Calculated properties

## La2Ni3PtGe4 (space group P-4m2)
DFT-r2SCAN results
total spin moment (SOC included): 0.79 μB per formula unit

## KZnBe3F9 (space group P-6c2), (11-20) surface plane, top layer half a plane of Be2F4, then F, from the bulk band edges
DFT-r2SCAN results
surface ionization potential (IP): 9.42 eV

## Rb2PbPu3O12 (space group P-1)
r2SCAN+U results
6d orbital population per Pu atom (occupied states): 1.6
DOS-weighted average of E − E_VBM over occupied Pu 6d states: -3.59 eV
5f orbital population per Pu atom (occupied states): 4.8
DOS-weighted average of E − E_VBM over occupied Pu 5f states: -2.00 eV
2p orbital population per O atom (occupied states): 4.5
DOS-weighted average of E − E_VBM over occupied O 2p states: -2.43 eV

## Ba2AuP (space group Fm-3m)
DFT-PBEsol results
remark: without LO-TO splitting
top zone-centre optical mode: 145 1/cm

## TmAgTe2 (space group P-3m1)
r2SCAN+rVV10 results
remark: 4f levels left out
band gap pressure coefficient: -74.1 meV/GPa
calculated band-gap deformation potential dE_g/d ln V: 4.21 eV
calculated a_V (lowest direct gap): 3.91 eV
K: 56.8 GPa

## copper selenophosphate (Cu3PSe4) (space group Pmn21)
r2SCAN + spin-orbit coupling results
spin-splitting energy ΔE (VB): 0.00 meV
valence-band spin-splitting strength α_v: 0.05 eV Å
spin splitting of the conduction band: 0.00 meV

## magnesium ditantalate (MgTa2O6) (space group P42/mnm), temperature: 600 K
DFT-r2SCAN results
median mean free path (MFP) of heat-conducting phonons: 8.3 nm
thermal-conductivity-weighted median phonon group velocity: 3.1 km s⁻¹
τ_median of heat-conducting phonons: 2.4 ps

## In2AlN3 (space group P-3m1), (11-20) surface, 9.4 Å film
DFT-HSE06 results
E_vac − E_CBM: 4.66 eV